{"formula": "delta′-NbN", "sg": "P63/mmc", "xc": "PET-OMAD-S (machine-learned potential)", "volume of the unit cell [Å³]": 41.80, "number of formula units Z": 2}
{"formula": "W2NiCuAl4", "sg": "P4/mmm", "xc": "PBEsol", "unit-cell volume [Å³]": 110.8, "number of atoms in the cell": 8, "volume per atom [Å³]": 13.85}